{"formula": "cubic CaSrHfZrO6", "sg": "F-43m, cubic", "xc": "LDA", "unit cell volume [Å³]": 538.2, "number of formula units Z": 4}
{"formula": "In2Al2N3As", "sg": "C2", "xc": "PET-OMAD-S (machine-learned potential)", "unit cell volume [Å³]": 242.8, "number of formula units Z": 2}
{"formula": "orthorhombic TaW3S4Se4", "sg": "Imm2, orthorhombic", "xc": "HSE06+D3(BJ)", "unit cell volume (24 atoms) [Å³]": 437.4}
{"formula": "rock-salt ScN", "sg": "Fm-3m", "xc": "PBE", "unit cell volume [Å³]": 92.04, "number of atoms in the cell": 8}
{"formula": "TaMoSi2P2", "sg": "P4mm", "xc": "PBEsol", "unit cell volume (6 atoms) [Å³]": 86.32}
{"formula": "Mg3Ni2F12", "sg": "R3", "xc": "r2SCAN+U", "unit cell volume (hexagonal axes, 51 atoms) [Å³]": 560.0}
{"formula": "hexagonal Cs6KCaV2SbO8", "sg": "P6_3/mmc, hexagonal", "xc": "r²SCAN", "unit cell volume (Z = 2) [Å³]": 1111}
{"formula": "monoclinic YLuZn2P2O2", "sg": "P2/m, monoclinic", "xc": "PBEsol", "unit cell volume [Å³]": 251.9, "number of atoms in the cell": 16}
{"formula": "CaMg5Sn6", "sg": "C2/m", "xc": "PBEsol", "unit cell volume [Å³]": 570.8, "number of formula units Z": 2, "volume per atom [Å³]": 23.78}
{"formula": "triclinic ZnGeO3", "sg": "P-1, triclinic", "xc": "PBEsol", "unit cell volume [Å³]": 137.2, "number of atoms in the cell": 10, "volume per atom [Å³]": 13.72}
{"formula": "monoclinic HfMo2N3", "sg": "Cm, monoclinic", "xc": "r²SCAN", "unit cell volume (Z = 4) [Å³]": 255.1, "volume per atom [Å³]": 10.63}
{"formula": "trigonal CdZn2Te3", "sg": "P3m1, trigonal", "xc": "HSE06", "unit cell volume (6 atoms) [Å³]": 186.4}